DFT results

VAlBe$_{2}$O$_{6}$ (space group Cm, #8) by r2SCAN meta-GGA -> conventional cell volume (Z = 2) 169.2 Å³
tetragonal Ni$_{3}$P by r²SCAN-L -> conventional cell volume (32 atoms) 349.1 Å³, volume per atom 10.91 Å³
Zn$_{15}$MgO$_{16}$ (space group Cm, #8) by r²SCANh -> conventional cell volume 751.4 Å³, number of formula units Z 2, volume per atom 11.74 Å³
C$_{14}$H$_{14}$Cl$_{2}$N$_{4}$Pb (space group P2/c, #13) by r²SCAN+rVV10 -> conventional cell volume (Z = 2) 814.8 Å³